Computed values

r2SCAN gives kesterite-type ZnCu2GeTe4 (at 3 GPa) a relative volume variation of -4.819 %.
r2SCAN gives TaV7 (space group I4/mmm) (at 12 GPa) a relative volume variation of -5.526 %.
r2SCAN predicts that rhombohedral GaTi2N (space group No. 166) (at 10 GPa) has a relative volume variation of -5.168 %.
r2SCAN predicts that RuCoSi4 (space group R-3m) (at 15 GPa) has a relative volume variation of -6.490 %.